{"compound": "AlSb", "space_group": "F-43m", "system": "-3% uniaxial deformation along [111]", "expt.": "unstrained AlSb (zincblende, F-43m): static permittivity 11", "method": "DFT-PBE", "remark": "doubtful", "low-frequency dielectric constant": 13}
{"compound": "NaGaBr4", "space_group": "I41/a", "method": "r²SCAN+rVV10", "low-frequency dielectric constant": 8}
{"compound": "elpasolite Cs2LiLaCl6", "space_group": "Fm-3m", "system": "pressurized to 4 GPa", "method": "DFT-PBE", "low-frequency dielectric constant": 8}
{"compound": "Na3PSe2S2", "space_group": "Fmm2", "method": "r²SCAN+rVV10", "low-frequency dielectric constant": 9}
{"compound": "LiZr2N3", "space_group": "C2/m", "method": "DFT-r2SCAN", "low-frequency dielectric constant": 124}
{"compound": "PbClF", "space_group": "Pnma", "method": "DFT-HSE06", "low-frequency dielectric constant": 37}
{"compound": "ordered Na0.5Li0.5RaF3", "space_group": "P4/mmm", "method": "r²SCAN+rVV10", "low-frequency dielectric constant": 16}
{"compound": "PtSiS", "space_group": "Pmn21", "method": "DFT-r2SCAN", "low-frequency dielectric constant": 18}